According to r²SCAN, cubic Ba2PtNiS6 (barium platinum nickel sulfide) in Fm-3m has a unit-cell volume (40 atoms) of 854.3 Å³.
At the r²SCAN level, orthorhombic Sc3ZrN4 (scandium zirconium nitride) in Cmmm shows a unit cell volume (16 atoms) of 184.4 Å³.
According to MACE-MPA-0 (machine-learned potential), tetragonal Ba2CaSn3O9 (barium calcium tin oxide) in P4/mmm has a unit-cell volume of 213.6 Å³, a number of formula units Z of 1 and a volume per atom of 14.24 Å³.
According to HSE06, cubic BaSrFe2O6 (barium strontium iron oxide) in Fm-3m has a unit-cell volume (40 atoms) of 470.9 Å³.
At the r²SCAN level, monoclinic Sr2Sb2O2S3 in C2/m shows a unit cell volume (Z = 2) of 396.1 Å³.
At the SevenNet-l3i5 (machine-learned potential) level, trigonal Rb2AlF6 (rubidium aluminum fluoride) in P-3m1 shows a unit cell volume (9 atoms) of 150.1 Å³.
According to rev-vdW-DF2, triclinic (CH3Cl)2(Cl2) in P-1 has a volume of the unit cell of 176.6 Å³ and a number of atoms in the cell of 12.
According to HSE06+D3, Bi3InTe6 in R3m has a unit cell volume (hexagonal axes, Z = 3) of 947.7 Å³.
According to PBE+D3, orthorhombic palladium disulfide has a volume of the conventional unit cell (12 atoms) of 218.8 Å³.
According to r²SCAN, VCr5Ir6 in Immm has a conventional cell volume of 327.4 Å³ and a number of formula units Z of 2.
According to SCAN+rVV10, calcium acetylide-II in C2/c has a unit cell volume of 190.9 Å³ and a number of formula units Z of 4.
At the PET-OMAD-S+D3(BJ) (machine-learned potential) level, AlGa3O6 in Cm shows a cell volume V (20 atoms) of 201.4 Å³.
According to r2SCAN+rVV10, monoclinic PrSeBr in P21/c has a volume of the unit cell (Z = 4) of 375.0 Å³.
According to PBE, cubic intermetallic IrCoAl2 in Fm-3m has a unit cell volume (Z = 4) of 204.7 Å³.
According to PET-OMat-S (machine-learned potential), TiNbRu2 in P4/mmm has a unit cell volume of 61.26 Å³ and a number of formula units Z of 1.
According to PBEsol, Na2Cu2TiTe4 in C2/m has a conventional cell volume (Z = 2) of 428.7 Å³.